[r²SCAN] monoclinic Mg2MnSc2S6 (magnesium manganese scandium sulfide) (#12), for T = 600 K: frequency below which phonons contribute 50% of κL = 56 cm-1, frequency below which phonons contribute 90% of κL = 268 cm-1
[r²SCAN] PdS2O7 (P21/c): elastic stiffness constant C44 = 19.5 GPa, elastic stiffness constant C55 = 15.9 GPa, elastic stiffness constant C66 = 34.5 GPa, elastic stiffness constant C15 = 4.1 GPa, elastic stiffness constant C25 = 4.2 GPa, elastic stiffness constant C35 = -0.8 GPa
[r²SCAN] ZrP2 (Pnma), (210) surface, ending in Zr over 2 P: direction-averaged surface stress (tensile positive) = 0.9 N/m
[r²SCAN] tetragonal Sc2Rh5ZnB2 (scandium rhodium zinc boride) (#127), dilute Si solute (remark: it replaces Zn; with a chemical potential of -1.38 eV for the replaced atom): enthalpy of dissolution of the solute from its elemental form = -2.73 eV